GdCoGa2 in Cmmm, no. 65 by r²SCAN -> net moment 0.00 μB/atom
ThCr2Si2-type PrCo2Si2 in I4/mmm, no. 139 by r²SCAN -> unscreened plasma energy of free electrons 3.80 eV, lowest plasmon 16.48 eV, sunlight absorbed by an opaque piece 49 %, daylight through a 10 nm film 37 %, mean interband ε2 from 800 to 2500 nm 22
SrIn2P2 in P63/mmc, no. 194, In vacancy, in the growth environment that most promotes this defect by r²SCAN+rVV10 with HSE06 band edges -> formation energy with Fermi level at valence band top (charge -3) 3.23 eV
wurtzite-stannite Cu2CdSnS4, N dopant on a S site, 4b (0.26, 0.15, 0.36) by DD-RSH-CAM -> transition level above valence band (0/-1) 1.22 eV, transition level below conduction band (0/-1) 0.35 eV